Simulation summary

Task: estimate the r²SCAN+rVV10 result for In₂Mg₂Se₄S [P3̄m1] (calculated at 300 K).
Answer: frequency below which phonons contribute 50% of κL in 100 nm grains 54 cm-1 and frequency below which phonons contribute 90% of κL in 100 nm grains 87 cm-1

Task: estimate the HSE06 + spin-orbit coupling result for AgCaP [P6̄2m].
Answer: largest principal hole effective mass 0.44 m_e, mdh* 0.18 m_e and effective density of states in the valence band at 300 K 1.9e+18 cm⁻³

Q: What does spin-polarised G₀W₀@r²SCAN (with r²SCAN+U's spin-orbit coupling added) give for Co₂O₃ [I4̄m2] (start: r²SCAN)?
A: The r2SCAN+G0W0 band gap with SOC is 1.51 eV, the conduction band edge spin splitting (r2SCAN+G0W0 with SOC) is 0.00 eV and the E(lowest empty d) − E_CBM (G₀W₀/r²SCAN + SOC) is 0.00 eV.

Task: estimate the PBEsol result for TiHfN₂O [I4mm].
Answer: lowest ω_opt(Γ) (< 0 if imaginary) 174.6 cm-1